We ran r2SCAN on orthorhombic La₅Pt₂Si₂ (space group Cmce, No. 64) and found that its theoretical band gap with spin-orbit coupling is 0.00 eV.

We ran GFN1-xTB (tight binding) on a neutral Re-on-Se antisite (site 2 of 4) in Nb2MoReSe8 (space group Pmm2) (24-atom cell) (remark: doubtful: it relaxed to a cell whose proportions differ from the given one's by over 8%) and found that its density of states within about 0.4 eV of the Fermi level is 0.607 states/eV per atom.

We ran r2SCAN on rhombohedral Pt₃AuAs₈ (space group R-3, No. 148) and found that its absorption of a small sphere in water (400 to 700 nm) is 7.9 μm²/μm³ and its absorption of a small sphere in water (700 to 1350 nm) is 2.3 μm²/μm³.

When trigonal Ti₂Zr₂S₇Se (space group P3m1, No. 156) (using the Hf₂Zr₂S₇Se cell parameters) is calculated with rev-vdW-DF2, the median energy of the optical transitions is 2.212 eV.

We ran RPBE on zircon-type YCrO₄ and found that its energy of formation is -2.50 eV per atom.

When BaGeAs2O8 (space group C2/m) (-1% biaxial strain in the (001) plane) is calculated with G0W0+BSE, the binding energy of the lowest direct exciton is 0.752 eV, the energy of the lowest bright exciton is 5.413 eV and the refractive index at 589 nm with excitons is 1.801.

When rhombohedral CaCdZn₅Se₇ (space group R3m, No. 160) is calculated with PBEsol, the energy of formation is -0.77 eV per atom.

When orthorhombic LaYScGaC (space group Pmmm, No. 47) (superlattice with 3/3 periodicity) is calculated with PBEsol, the density is 5.345 g/cm³, the mean distance to the nearest neighbour is 2.546 Å, the lattice constant a is 4.480 Å, the lattice constant b is 4.926 Å, the lattice constant c is 14.97 Å and the mean distance from Y to its 2 nearest neighbours is 2.410 Å.